Compound; Symmetry; System; Functional; Remark; Result
In2ZrBr6; R-3, #148; -; DFT-PBEsol; doubtful: it includes the strain energy of another functional's geometry; formation energy -1.22 eV/atom
ZrBi4; I-42m, #121; -; r2SCAN+rVV10; -; "quadrupole coupling size (Bi) 829 MHz; highest NQR line (Bi) 138 MHz"
monoclinic ZrO2; P21/c; Ga on Zr's site next to Ti on Zr's site; DFT-HSE06; "a level of Ga_Zr–Ti_Zr may be missing; shallow levels aren't counted"; lowest stable charge -3 e
Bi2Ge3S6; R3m, #160; -; r2SCAN+rVV10; -; formation energy -0.24 eV/atom
Na2TmWO4(PO4); Ibca, #73; -; DFT-r2SCAN; -; "nearest neighbours (P–O) 1.53 Å; nearest neighbours (W–O) 1.77 Å; nearest neighbours (Tm–O) 2.22 Å; nearest neighbours (Na–O) 2.27 Å"
amorphous Hf53Lu47 oxide; -; -; r2SCAN with HSE06's shift; a learned potential made the glass; "theoretical Tauc gap 5.475 eV; refractive index at 633 nm 2.039"
Cr2Ni3Pt4; C2/m, #12; -; DFT-r2SCAN; -; volume 13.3 Å³/atom
Hf3N4; C2/m; O on N's site, site 4i at 0.15 0 0.34; r2SCAN with HSE06 band edges; further charges may be stable; transition level below conduction band (+1/0) 0.00 eV
CeNF; R-3m, #166; -; DFT-r2SCAN; -; formation energy -2.83 eV/atom
MgV5O12; P1, #1; -; r2SCAN+U; -; net magnetic moment 0.17 μB/atom
Zn2V3O8; P4332, #212; -; r2SCAN+U+rVV10; -; volume 10.9 Å³/atom
Cs2PtF6 (cesium hexafluoroplatinate(IV)); P-3m1, #164; -; HSE06@PBE; -; theoretical band gap 4.85 eV
BaRh2In2; C2/m; -; DFT-r2SCAN; -; volume 24.4 Å³/atom
ZrCuSiP; P4/nmm, #129; -; HSE06 with spin–orbit coupling; -; "undoped Seebeck coefficient (600 K) -11 μV/K; undoped Seebeck coefficient (900 K) -15 μV/K"
LaPt4Ga6; P-6m2, #187; -; DFT-r2SCAN; metallic, and in good metals electrons carry most of the heat; "bulk over shear modulus 3.32; longitudinal sound speed 4.14 km/s; transverse sound speed 1.92 km/s; mean sound speed 2.16 km/s; Debye temperature 249 K; minimum lattice thermal conductivity 0.66 W/(m K)"
TlAg2SrCl8; P2/m; -; r2SCAN+rVV10; -; theoretical band gap 0.22 eV
MgMnGa4Se8; C2, #5; -; r2SCAN+rVV10; -; "nearest neighbours (Ga–Se) 2.41 Å; nearest neighbours (Mn–Se) 2.54 Å; nearest neighbours (Mg–Se) 2.57 Å"
AsSBr; P21/c; -; r2SCAN+rVV10; -; band centre from the valence band top (filled shells, Br 4p) -2.09 eV
GaSb (gallium antimonide); -; nearest-neighbor Ga_Sb–Zn_Ga pair; DFT-HSE06; Ga_Sb(0) may not be converged; binding energy (positive if they attract) (Ga_Sb(0) + Zn_Ga(-1) → Ga_Sb–Zn_Ga(-1)) 0.36 eV
KNa2BO3; Pmmn; -; DFT-r2SCAN; -; theoretical band gap 3.64 eV
Pb2MgSnTe4; R3m, #160; (11-20) plane strained biaxially by -1%; DFT (LDA); -; volume 29.8 Å³/atom
C6H11Cd2Cl5N2O3; P-1, #2; -; r2SCAN+rVV10; -; "elastic constant (C24) 5.2 GPa; elastic constant (C25) 0.5 GPa; elastic constant (C26) -0.8 GPa; elastic constant (C34) 1.3 GPa; elastic constant (C35) 1.6 GPa; elastic constant (C36) -2.4 GPa"
Ti3MoMn6Al2; P3m1, #156; -; DFT-r2SCAN; -; "density 6.05 g/cm³; cohesive energy 4.02 eV/atom; states at Fermi level 0.77 per eV per atom"
Tl2CuNbS4; Fddd; -; r2SCAN+rVV10 shifted to the HSE06 gap; -; "theoretical onset above band gap 0.54 eV; onset of direct absorption at 10 per μm 3.14 eV; direct absorption at 589 nm 0.00 per μm; efficiency of an ideal solar cell 0.5 μm thick by direct absorption 6.8 %"
LaAuN; P4/nmm, #129; -; DFT-r2SCAN; -; "width of hyperbolic range 0.00 eV; mean interband ε2 from 800 to 2500 nm 2.6"
Cu2CoGa; P4/mmm, #123; -; DFT-r2SCAN; -; "interband ε2 (0.5 eV) 21; interband ε2 (0.75 eV) 15; interband ε2 (1 eV) 17; interband ε2 (1.25 eV) 16; interband ε2 (1.5 eV) 18; interband ε2 (2 eV) 19"
HfTaNbC3; Imm2, #44; dilute Cu impurity; DFT-r2SCAN; -; "heat of solution of Cu 3.08 eV; heat of solution of Cu at saturation 3.08 eV; change of volume by one atom of Cu 8.5 Å³; excess of the heat at saturation over that from the element 0.00 eV"
enargite-type Cu3SbS4; -; -; DFT-r2SCAN; -; "mean phonon frequency 186 cm-1; Debye temperature of the mean phonon frequency 357 K; widest phonon gap 78 cm-1; zero point energy 34.6 meV/atom; isochoric specific heat at 298 K 0.417 J/(g K)"
CaCuCrTe3; P21/m, #11; -; r2SCAN+rVV10; -; "bulk over shear modulus 2.04; longitudinal sound speed 3.62 km/s; transverse sound speed 1.97 km/s; mean sound speed 2.20 km/s; Debye temperature 224 K; minimum lattice thermal conductivity 0.49 W/(m K)"
KAuPuSe3; Cmcm; -; r2SCAN+rVV10; -; mean electron effective mass 8.80 m_e
SrCaCuGeSi2; Fmmm, #69; -; DFT-r2SCAN; -; bulk modulus 67 GPa
cubic SrF2(110)/tetragonal CdGeAs2(110); -; -; r2SCAN+rVV10; -; "work of separation 0.605 J/m²; shortest distance across 1.91 Å; interface dipole -2.14 eV"